Simulation summary

Pd2P2O7 (space group C2/c), electrons by r2SCAN + SOC (remark: The undoped crystal's own electrons and holes change the coefficient by 10 μV/K or more up to 10¹⁸ per cm³ at 900 K, and the second set's often at heavier doping and lower temperature too. Those values hang on the gap, and on giving electrons and holes the same relaxation time. r2SCAN usually makes a gap too narrow. HSE06 gives these bands a gap of 2.85 eV) -> highest power factor over relaxation time (300 K) 12 ×10¹⁰ W/(m K² s), highest power factor over relaxation time (600 K) 24 ×10¹⁰ W/(m K² s), highest power factor over relaxation time (900 K) 28 ×10¹⁰ W/(m K² s)